| Crystal | Symmetry | System | Functional | Remark | Result |
|---|---|---|---|---|---|
| La2NiCu | Amm2 | - | HSE06 hybrid DFT | without LO-TO splitting | highest-frequency Γ mode without LO–TO splitting 137 cm⁻¹ |
| Rb2KLaBr6 | P21/c | - | r2SCAN+rVV10 | - | out-of-plane hole effective mass (⊥ ab) 6.4 m_0; hole effective mass along the b axis 24 m_0; hole effective mass along the a axis 34 m_0 |
| C11H11N5O4 | P-1 | - | r2SCAN+rVV10 | - | me* (DOS) 11 m_0; effective density of states in the conduction band at room temperature 8.7e+20 cm^-3; energy separation between the two lowest conduction bands 0.00 eV; hole effective mass 3.5 m_0; density of states effective mass of holes 4.5 m_0; effective density of states in the valence band at room temperature 2.4e+20 cm^-3 |
| simple hexagonal graphite (C) | - | atomically thin sheet, 2 ML | r2SCAN+rVV10 | - | cleavage energy 0.3 J/m^2 |
| ZrIn2Ga | I4/mmm | - | DFT-LDA | - | compression modulus 103 GPa |
| V5NiRh6 | Immm | - | r2SCAN meta-GGA | - | elastic constant C11 315 GPa; elastic constant C12 195 GPa; elastic constant C13 202 GPa; elastic constant C22 353 GPa; elastic constant C23 189 GPa; elastic constant C33 323 GPa |
| MgInSn | P2/m | - | r2SCAN meta-GGA | - | ΔEf 0.0 eV per atom |
| Cu2WO5 | C2/m | - | r2SCAN+U | the magnetic order is undecided | max. atomic moment 0.71 Bohr magnetons; net magnetization 0.11 T; energy change from FM to the most stable non-FM ordering -6 meV per magnetic atom |